ordered Mg0.75Zn0.25O [#187], under uniaxial strain of +3% in the [11-20] direction, other dimensions fixed | GGA-PBEsol | calculated Eg^dir 2.539 eV